{"compound": "LuScO3", "space_group": "#185", "method": "r2SCAN meta-GGA", "cell volume V [Å³]": 389.1, "number of formula units Z": 6}
{"compound": "hexagonal perovskite Ba3MgSb2O9", "method": "HSE06 hybrid DFT", "cell volume V [Å³]": 428.7, "number of atoms in the cell": 30, "volume per atom [Å³]": 14.29}